DFT results

r²SCAN+rVV10 gives BaCaMgAsP (Cmc2$_1$, orthorhombic) (absolute temperature 300 K) a median heat-carrier MFP of 32 nm, a median group velocity of heat-carrying phonons of 2.2 km s⁻¹ and a median relaxation time τ of the heat carriers of 11 ps.
r2SCAN predicts that Sr$_4$GaRuO$_8$ (Cmmm, orthorhombic) (absolute temperature 300 K) has a median heat-carrier MFP of 27 nm, a median group velocity of heat-carrying phonons of 3.2 km s⁻¹ and a median relaxation time τ of the heat carriers of 8.3 ps.
r2SCAN predicts that SrZn2N2 (P-3m1) (at 300 K) has a median heat-carrier MFP of 31 nm, a median group velocity of heat-carrying phonons of 3.3 km s⁻¹ and a median relaxation time τ of the heat carriers of 7.8 ps.
r2SCAN predicts that ordered Ge$_{0.75}$Si$_{0.25}$ (P$\bar{4}$m2, tetragonal) (absolute temperature 300 K) has a median heat-carrier MFP of 440 nm, a median group velocity of heat-carrying phonons of 2.9 km s⁻¹ and a median relaxation time τ of the heat carriers of 130 ps.